Within hybrid DFT (HSE06), a neutral Ru vacancy in VRu2Zn [Fm-3m] (32-atom cell) is found to have an electronic density of states near the Fermi level (within about 0.4 eV) of 0.580 states/eV per atom. a (100)-oriented Sc4C3 surface [I-43d, No. 220] was studied in HSE06, as a correction to r²SCAN+rVV10, where its surface HSE06-calculated ionization energy (IE) equals 3.20 eV and its EA (HSE06, most stable surface) equals 2.33 eV. Within DFT (r2SCAN), Nd2O2(CN2) [P-3m1] is found to have a Bader partial charge averaged over Nd sites of 2.19 e, a Bader partial charge averaged over C sites of 1.73 e, a Bader partial charge averaged over O sites of -1.40 e and a Bader partial charge averaged over N sites of -1.65 e. PtS [P42/m, No. 84] was studied in hybrid DFT (HSE06), where its formation energy from the elements equals -0.57 eV atom⁻¹. As measured, PtS (cooperite, P42/mmc) has a formation enthalpy of -81.6 kJ/mol.